At the r2SCAN+D4 level, AgBC4P4 in P-43m shows a formation energy of 0.99 eV/atom. At the r2SCAN+U level, AlMn₂O₆ in P3̄1m shows a formation energy of -2.06 eV/atom. According to r²SCAN, O₆SiSrTe in P312 has a formation energy of -2.32 eV/atom. According to LDA, CN₄Ru₂Ta₃ in P3m1 has a formation energy of -0.56 eV/atom. At the HSEsol level, mullite-type Bi₂Ga₄O₉ shows a formation energy of -1.78 eV/atom. At the r²SCAN level, Hg2(HF2)F3 in Cmcm shows a formation energy of -1.52 eV/atom. At the r²SCAN level, F₆O₄SnZr₃ in Fm3̄m shows a formation energy of -3.58 eV/atom. According to r2SCAN+U, Ba₂LaO₆Pu in P2₁/c has a formation energy of -3.34 eV/atom. According to r²SCAN, Ag₂Ge₂ScY in P3m1 has a formation energy of -0.60 eV/atom. At the SevenNet-0 (machine-learned potential) level, Hf₄MgN₂O in P6̄m2 shows a formation energy of -1.42 eV/atom. At the GGA-PBEsol level, CaCu₂GeS₂Se₂ in C2 shows a formation energy of -0.69 eV/atom. According to r²SCAN, CuMgSn in P6̄2m has a formation energy of -0.08 eV/atom. According to r²SCAN, Ag₆F₁₂Pu in R3̄ has a formation energy of -1.90 eV/atom. According to r2SCAN+rVV10, Co₂Sc₂Se₅ in P3m1 has a formation energy of -1.15 eV/atom. According to r²SCAN, CaB4O7 in P21/c has a formation energy of -2.80 eV/atom. In experiments on CaB4O7 (P21/c), the formation enthalpy is -798.3 kcal/mol (298 K, crystalline). At the r²SCAN level, AsCa₂NSr in P4/mmm shows a formation energy of -1.21 eV/atom. According to r2SCAN+rVV10, CaFr₂Te₂ in Ibam has a formation energy of -1.44 eV/atom. According to r²SCAN, LaErO3 in Pnma has a formation energy of -3.82 eV/atom. At the HSE06+D3 level, InSiTe₃ in R3̄ shows a formation energy of -0.28 eV/atom. According to HSE06+D3(BJ), I₆SnSr₂ in C2/m has a formation energy of -1.77 eV/atom. At the SCAN level, Zr6IrBiSb in P-6 (remark: doubtful: it includes the strain energy of another functional's geometry) shows a formation energy of -0.75 eV/atom. At the GGA-PBEsol level, Ba2CaSe3 in P-3m1 shows a formation energy of -2.03 eV/atom. At the r2SCAN+rVV10 level, a random solid solution of Cu₂CdGeTeSe₃ in I4̄2m shows a formation energy of -0.34 eV/atom. At the HSE level, C₆Hf₄MoNb in C2/m shows a formation energy of -0.82 eV/atom.